[r²SCAN] Ag2Ga2SSe3 [P1]: volume of the conventional unit cell = 190.9 Å³, number of atoms in the cell = 8
[r²SCAN] aluminum titanium oxide (AlTi2O5) [Cmcm]: volume of the conventional unit cell = 346.9 Å³, number of atoms in the cell = 32
[r²SCAN+rVV10] magnesium indium gallium selenide (MgInGaSe4) [I-4]: volume of the conventional unit cell (Z = 2) = 369.5 Å³
[PET-MAD-S 1.6 (machine-learned potential)] magnesium zinc oxide (MgZnO2) [P4/mmm]: volume of the conventional unit cell = 38.09 Å³, number of formula units Z = 1
[GGA-PBEsol] cadmium thiogallate (CdGa2S4): volume of the conventional unit cell = 310.6 Å³, number of formula units Z = 2
[r²SCAN] Cd3N2 [R-3c]: volume of the conventional unit cell (hexagonal axes) = 468.1 Å³, number of formula units Z = 6
[GGA-PBEsol] ordered Zr0.75Ti0.25O2 [C222]: volume of the conventional unit cell (24 atoms) = 323.8 Å³, volume per atom = 13.49 Å³
[BLYP] Cs2KIrF6 [Fm-3m]: volume of the conventional unit cell = 812.6 Å³, number of formula units Z = 4, volume per atom = 20.32 Å³
[BEEF-vdW] InSSeZr [R3m]: volume of the conventional unit cell (hexagonal axes, 12 atoms) = 306.5 Å³
[r²SCAN+rVV10] NaNdO2 [I41/amd]: volume of the conventional unit cell (Z = 4) = 243.0 Å³
[r²SCAN] Sc-In-Sn compound ScInSn [Cmcm]: volume of the conventional unit cell = 286.7 Å³, number of atoms in the cell = 12, volume per atom = 23.89 Å³
[r²SCAN+rVV10] strontium tin iodide (Sr3SnI2) [Fddd]: volume of the conventional unit cell = 3865 Å³, number of atoms in the cell = 96
[r²SCAN] aluminum boride (AlB) [R3m]: volume of the conventional unit cell (hexagonal axes, 12 atoms) = 133.2 Å³, volume per atom = 11.10 Å³
[r²SCAN] yttrium scandium indium nitride (YSc2InN4) [P2/m]: volume of the conventional unit cell (Z = 1) = 100.6 Å³
[HISS] GeHg2P4Sn [I-4]: volume of the conventional unit cell = 373.7 Å³, number of atoms in the cell = 16
[r²SCAN] nickel niobium oxide (NiNbO4) [I4_1md]: volume of the conventional unit cell (Z = 4) = 254.4 Å³
[PET-OMat-S (machine-learned potential)] Ti-Nb-Ru-Al compound TiNbRu4Al2 [R-3m]: volume of the conventional unit cell (hexagonal axes) = 348.0 Å³, number of atoms in the cell = 24, volume per atom = 14.50 Å³
[HSEsol] BiBr3O3Sr3 [Cm]: volume of the conventional unit cell = 615.6 Å³, number of formula units Z = 2, volume per atom = 30.78 Å³
[GGA-PBE] barium magnesium germanide (BaMg2Ge2) [I4/mmm]: volume of the conventional unit cell = 252.1 Å³, number of formula units Z = 2
[r²SCAN] La2InN [Cmcm]: volume of the conventional unit cell (Z = 4) = 390.7 Å³, volume per atom = 24.42 Å³
[rVV10] B4Cl3FSe4 [Amm2]: volume of the conventional unit cell (Z = 2) = 559.9 Å³
[BEEF-vdW] Gd-Pt compound GdPt [Pnma]: volume of the conventional unit cell (8 atoms) = 188.2 Å³, volume per atom = 23.52 Å³
[r²SCAN+rVV10] cesium nickel vanadium sulfide (Cs2NiVS4) [C2/c]: volume of the conventional unit cell = 892.2 Å³, number of atoms in the cell = 32
[MACE-MPA-0 (machine-learned potential)] V-Co compound V5Co [Cmmm]: volume of the conventional unit cell (Z = 2) = 154.3 Å³